DFT results

| crystal | space group | method | magnetic moment [μB/atom] |
|---|---|---|---|
| triclinic CuSe4S2Br2 | P-1, #2 | r²SCAN+rVV10 | 0.0 |
| NaPuSiS4 | P-1 | r²SCAN | 0.7 |